YAg2SbS4 [#10], holes | r²SCAN + SOC (remark: The undoped crystal's own electrons and holes change the coefficient by 10 μV/K or more up to 10¹⁸ per cm³ at 600 K and up to 10¹⁹ at 900 K, and the second set's often at heavier doping and lower temperature too. Those values hang on the gap, and on giving electrons and holes the same relaxation time. r2SCAN usually makes a gap too narrow. HSE06 gives these bands a gap of 0.79 eV) | 900 K Seebeck coefficient when doped to 1e+18 carriers per cubic centimeter: 80 μV K⁻¹ | 900 K Seebeck coefficient when doped to 1e+19 carriers per cubic centimeter: 362 μV K⁻¹ | 900 K Seebeck coefficient when doped to 1e+20 carriers per cubic centimeter: 267 μV K⁻¹ | 900 K Seebeck coefficient when doped to 1e+21 carriers per cubic centimeter: 107 μV K⁻¹
BaSiF6 [#166], electrons | r²SCAN + SOC | 900 K Seebeck coefficient when doped to 1e+18 carriers per cubic centimeter: -548 μV K⁻¹ | 900 K Seebeck coefficient when doped to 1e+19 carriers per cubic centimeter: -351 μV K⁻¹ | 900 K Seebeck coefficient when doped to 1e+20 carriers per cubic centimeter: -167 μV K⁻¹
ordered CdTe0.5S0.5 [#115], holes | r²SCAN + SOC (remark: The undoped crystal's own electrons and holes change the coefficient by 10 μV/K or more up to 10¹⁸ per cm³ at 900 K, and the second set's often at heavier doping and lower temperature too. Those values hang on the gap, and on giving electrons and holes the same relaxation time. r2SCAN usually makes a gap too narrow. HSE06 gives these bands a gap of 1.15 eV) | 900 K Seebeck coefficient when doped to 1e+18 carriers per cubic centimeter: 487 μV K⁻¹ | 900 K Seebeck coefficient when doped to 1e+19 carriers per cubic centimeter: 461 μV K⁻¹ | 900 K Seebeck coefficient when doped to 1e+20 carriers per cubic centimeter: 284 μV K⁻¹ | 900 K Seebeck coefficient when doped to 1e+21 carriers per cubic centimeter: 151 μV K⁻¹
AsS2 [#4], holes | HSE06 + SOC | 900 K Seebeck coefficient when doped to 1e+18 carriers per cubic centimeter: 676 μV K⁻¹ | 900 K Seebeck coefficient when doped to 1e+19 carriers per cubic centimeter: 478 μV K⁻¹ | 900 K Seebeck coefficient when doped to 1e+20 carriers per cubic centimeter: 283 μV K⁻¹ | 900 K Seebeck coefficient when doped to 1e+21 carriers per cubic centimeter: 110 μV K⁻¹